We ran r2SCAN + SOC on In2TeSe in P-6m2 (remark: The undoped crystal's own electrons and holes change the coefficient by 10 μV/K or more up to 10¹⁸ per cm³ at 600 K and up to 10¹⁹ at 900 K, and the second set's often at heavier doping and lower temperature too. Those values, of which some even have their sign reversed, hang on the gap, and on giving electrons and holes the same relaxation time. r2SCAN usually makes a gap too narrow. HSE06 gives these bands a gap of 0.59 eV) and found that its intrinsic thermopower at 300 K with a scattering rate proportional to the density of states is -527 μV K⁻¹, its intrinsic thermopower at 600 K with a scattering rate proportional to the density of states is -285 μV K⁻¹ and its intrinsic thermopower at 900 K with a scattering rate proportional to the density of states is -198 μV K⁻¹. We ran r2SCAN + SOC on PtSe in P42/mmc (remark: The undoped crystal's own electrons and holes change the coefficient by 10 μV/K or more up to 10¹⁸ per cm³ at 300 K, up to 10¹⁹ at 600 K and up to 10²⁰ at 900 K, and the second set's often at heavier doping and lower temperature too. Those values hang on the gap, and on giving electrons and holes the same relaxation time. r2SCAN usually makes a gap too narrow. HSE06 gives these bands a gap of 1.07 eV) and found that its intrinsic thermopower at 300 K with a scattering rate proportional to the density of states is -421 μV K⁻¹, its intrinsic thermopower at 600 K with a scattering rate proportional to the density of states is -259 μV K⁻¹ and its intrinsic thermopower at 900 K with a scattering rate proportional to the density of states is -200 μV K⁻¹. When HoCuPb in P63mc is calculated with r2SCAN + SOC (remark: The undoped crystal's own electrons and holes change the coefficient by 10 μV/K or more up to 10²⁰ per cm³ at 300 K, up to 10²⁰ at 600 K and up to 10²¹ at 900 K, and the second set's often at heavier doping and lower temperature too. Those values, of which some even have their sign reversed, hang on the overlap, and on giving electrons and holes the same relaxation time. r2SCAN can close a real gap. In the DFT code and without spin-orbit coupling, HSE06 gives these bands no gap), the intrinsic thermopower at 300 K with a scattering rate proportional to the density of states is 5 μV K⁻¹, the intrinsic thermopower at 600 K with a scattering rate proportional to the density of states is 14 μV K⁻¹ and the intrinsic thermopower at 900 K with a scattering rate proportional to the density of states is 18 μV K⁻¹. We ran HSE06 + SOC on gray As in R-3m and found that its intrinsic thermopower at 300 K with a scattering rate proportional to the density of states is 5 μV K⁻¹, its intrinsic thermopower at 600 K with a scattering rate proportional to the density of states is 9 μV K⁻¹ and its intrinsic thermopower at 900 K with a scattering rate proportional to the density of states is 13 μV K⁻¹. When Zn5TeSe4 in I-4m2 is calculated with r2SCAN + SOC, the intrinsic thermopower at 900 K with a scattering rate proportional to the density of states is -774 μV K⁻¹. When W3MoSe6S2 in P3m1 is calculated with r2SCAN + SOC (remark: The undoped crystal's own electrons and holes change the coefficient by 10 μV/K or more up to 10¹⁸ per cm³ at 600 K and up to 10¹⁹ at 900 K, and the second set's often at heavier doping and lower temperature too. Those values, of which some even have their sign reversed, hang on the gap, and on giving electrons and holes the same relaxation time. r2SCAN usually makes a gap too narrow. HSE06 gives these bands a gap of 0.78 eV), the intrinsic thermopower at 300 K with a scattering rate proportional to the density of states is -690 μV K⁻¹, the intrinsic thermopower at 600 K with a scattering rate proportional to the density of states is -396 μV K⁻¹ and the intrinsic thermopower at 900 K with a scattering rate proportional to the density of states is -287 μV K⁻¹. We ran r2SCAN + SOC on wurtzite BP and found that its intrinsic thermopower at 600 K with a scattering rate proportional to the density of states is -166 μV K⁻¹ and its intrinsic thermopower at 900 K with a scattering rate proportional to the density of states is -33 μV K⁻¹. When Ba5Sn3 in I4/mcm is calculated with HSE06 + SOC, the intrinsic thermopower at 600 K with a scattering rate proportional to the density of states is 37 μV K⁻¹ and the intrinsic thermopower at 900 K with a scattering rate proportional to the density of states is 40 μV K⁻¹.